r2SCAN+rVV10 run on Ho4MgS7 [Cm] finished: unit-cell volume = 514.8 Å³, number of atoms in the cell = 24
PET-OMAD-S (machine-learned potential) run on WSe₃ [Pm3̄m] finished: unit-cell volume = 116.6 Å³, number of formula units Z = 1
PET-OMat-S (machine-learned potential) run on Au₂PdHf [Pmmn] finished: cell volume (Z = 2) = 140.6 Å³
SevenNet-l3i5 (machine-learned potential) run on InAlPSb [Cm] finished: unit cell volume = 446.5 Å³, number of formula units Z = 4
r2SCAN+U run on CoLa₂CaO₆ [P1̄] finished: unit cell volume (Z = 1) = 128.0 Å³, volume per atom = 12.80 Å³
r2SCAN meta-GGA run on W₂Ba₃O₉ [R3̄c] finished: unit cell volume (hexagonal axes, 84 atoms) = 1252 Å³
DFT (PBE) run on UPt3B2 [P6/mmm] finished: volume of the conventional unit cell = 86.64 Å³, number of atoms in the cell = 6
MACE-MPA-0 (machine-learned potential) run on CdZn₂Ca₃S₃Se₃ [Cm] finished: unit cell volume = 650.4 Å³, number of atoms in the cell = 24